First-principles data

Formula, Space group, Functional, Total spin moment [μB/formula unit]
AlOCl, Pmmn, GGA-PBE, 0.00
Li4SnSe4, Pnma, r2SCAN+rVV10, 0.00
Sn8O8(TeO4)(SO4)7, C2, r2SCANh, 0.00
Ti2Nb2C3S, P63/mmc, r²SCAN, 0.00
Ra2LaTaO6, R-3, r²SCAN, 0.00
MnNiZn6, P4/mmm, r²SCAN, 0.00
NiFeHfO5, Pbca, r2SCAN+U, 0.00
BaLaMnFeO6, R3, r2SCAN+U, 8.0